With r²SCAN+rVV10, we obtain for K5Na3Br8 (space group R-3m) an electron density of states mass of 0.37 m_e, an effective density of conduction states at 300 K of 5.5e+18 per cm³, a distance to the next conduction band of 1.36 eV, a hole mass of 3.0 m_e, a hole density of states mass of 5.2 m_e and an effective density of valence states at 300 K of 3e+20 per cm³.
Calculations on barium chromium sulfide (Ba3Cr2S6) (space group R-3c) with DFT-r2SCAN yield an electron density of states mass of 4.9 m_e, an effective density of conduction states at 300 K of 2.7e+20 per cm³, a distance to the next conduction band of its spin of 0.00 eV, a distance to the conduction bottom of the other spin of 0.46 eV, a hole mass of 2.0 m_e and a hole density of states mass of 2.0 m_e.
Calculations on MgScO(BO3) (space group Pnma) with DFT-r2SCAN yield an electron density of states mass of 4.0 m_e, an effective density of conduction states at 300 K of 2e+20 per cm³, a distance to the next conduction band of 0.00 eV, a hole mass of 3.8 m_e, a hole density of states mass of 6.1 m_e and an effective density of valence states at 300 K of 3.8e+20 per cm³.
Calculations on NH4AlCl4 (space group I41/a) with r²SCAN+rVV10 yield an electron density of states mass of 0.43 m_e, an effective density of conduction states at 300 K of 7.2e+18 per cm³, a distance to the next conduction band of 1.76 eV, a hole mass of 8.2 m_e, a hole density of states mass of 14 m_e and an effective density of valence states at 300 K of 1.3e+21 per cm³.
With DFT-r2SCAN, we obtain for NaTbSiS4 (space group P21/m) an electron density of states mass of 1.6 m_e, an effective density of conduction states at 300 K of 5.1e+19 per cm³, a distance to the next conduction band of 0.52 eV, a hole mass of 0.98 m_e, a hole density of states mass of 1.5 m_e and an effective density of valence states at 300 K of 4.7e+19 per cm³.
Calculations on intermetallic Nd3Au3Bi4 (space group I-43d) with r²SCAN+rVV10 yield an electron density of states mass of 0.63 m_e, an effective density of conduction states at 300 K of 1.3e+19 per cm³, a distance to the next conduction band of 0.00 eV, a hole mass of 1.2 m_e, a hole density of states mass of 7.2 m_e and an effective density of valence states at 300 K of 4.9e+20 per cm³.
With DFT-r2SCAN, we obtain for Ga2GeV12S24 (space group Imm2) an electron density of states mass of 1.9 m_e, an effective density of conduction states at 300 K of 6.4e+19 per cm³, a distance to the next conduction band of its spin of 0.01 eV, a distance to the conduction bottom of the other spin of 0.27 eV, a hole mass of 4.3 m_e and a hole density of states mass of 3.1 m_e.
With DFT-r2SCAN, we obtain for cesium plutonium tantalum oxide (CsPuTaO6) (space group Imma) an electron density of states mass of 3.4 m_e, an effective density of conduction states at 300 K of 1.6e+20 per cm³, a distance to the next conduction band of its spin of 0.07 eV, a hole mass of 7.7 m_e, a hole density of states mass of 8.6 m_e and an effective density of valence states at 300 K of 6.3e+20 per cm³.
With r²SCAN+U, we obtain for Li4NiSi2O7 (space group P1) an electron density of states mass of 17 m_e, an effective density of conduction states at 300 K of 1.7e+21 per cm³, a distance to the next conduction band of its spin of 0.38 eV, a hole mass of 15 m_e, a hole density of states mass of 16 m_e and an effective density of valence states at 300 K of 1.6e+21 per cm³.
Calculations on Sr3Fe3NbSi2O14 (space group P321) with r²SCAN+U yield an electron density of states mass of 6.9 m_e, an effective density of conduction states at 300 K of 4.5e+20 per cm³, a distance to the next conduction band of its spin of 0.00 eV, a distance to the conduction bottom of the other spin of 0.12 eV, a hole mass of 5.4 m_e and a hole density of states mass of 2.8 m_e.
Calculations on ThP2S6 (space group P42/m) with r²SCAN+rVV10 yield an electron density of states mass of 4.5 m_e, an effective density of conduction states at 300 K of 2.4e+20 per cm³, a distance to the next conduction band of 0.00 eV, a hole mass of 3.0 m_e, a hole density of states mass of 6.0 m_e and an effective density of valence states at 300 K of 3.7e+20 per cm³.
With DFT-r2SCAN, we obtain for calcium zinc rhodium oxide (Ca2ZnRhO6) (space group C2/m) an electron density of states mass of 3.2 m_e, an effective density of conduction states at 300 K of 1.4e+20 per cm³, a distance to the next conduction band of its spin of 0.10 eV, a hole mass of 2.6 m_e, a hole density of states mass of 2.5 m_e and an effective density of valence states at 300 K of 9.8e+19 per cm³.
With r²SCAN+U+rVV10, we obtain for RbCoFeCl6 (space group C2) an electron density of states mass of 14 m_e, an effective density of conduction states at 300 K of 1.4e+21 per cm³, a distance to the next conduction band of its spin of 0.00 eV, a distance to the conduction bottom of the other spin of 3.36 eV, a hole mass of 6.3 m_e and a hole density of states mass of 7.3 m_e.
Calculations on MgCdP2O7 (space group C2) with DFT-r2SCAN yield an electron density of states mass of 0.51 m_e, an effective density of conduction states at 300 K of 9.1e+18 per cm³, a distance to the next conduction band of 4.12 eV, a hole mass of 2.2 m_e, a hole density of states mass of 2.6 m_e and an effective density of valence states at 300 K of 1e+20 per cm³.
Calculations on bismuth iron indium oxide (Bi2FeInO6) (space group R3) with r²SCAN+U yield an electron density of states mass of 12 m_e, an effective density of conduction states at 300 K of 1e+21 per cm³, a distance to the next conduction band of its spin of 0.02 eV, a hole mass of 3.5 m_e, a hole density of states mass of 8.9 m_e and an effective density of valence states at 300 K of 6.7e+20 per cm³.
Calculations on cesium rubidium bismuth antimonide (Cs2Rb4BiSb) (space group P-6m2) with r²SCAN+rVV10 yield an electron density of states mass of 0.15 m_e, an effective density of conduction states at 300 K of 1.4e+18 per cm³, a distance to the next conduction band of 1.99 eV, a hole mass of 2.6 m_e, a hole density of states mass of 6.4 m_e and an effective density of valence states at 300 K of 4e+20 per cm³.